Calculated properties

orthorhombic YPtAl2 [Cmcm] by r²SCAN → colour CIELAB (L*) 79, colour CIELAB (a*) 1, colour CIELAB (b*) 4, colour CIELAB (C*) 4
GaGePo [R-3m] by r²SCAN+rVV10 → states at Fermi level with spin-orbit coupling 0.006 per eV per atom
CsCdAsSe3 [P21/c], Cs vacancy, in the growth that favours it most by r²SCAN+rVV10 with HSE06 band edges (remark: further charges may be stable) → formation energy with Fermi level at valence band top (charge 0) 1.37 eV, formation energy with Fermi level at valence band top (charge -1) 1.92 eV
tetragonal MoZn2Al [P4/mmm] by r²SCAN → reflectance (450 nm) 40 %, reflectance (550 nm) 39 %, reflectance (633 nm) 42 %, reflectance (650 nm) 42 %